First-principles data

1. Li₃Pd₂Tl₄(011̄2) surface in P3̄m1: r2SCAN γ_surf 0.50 J m⁻²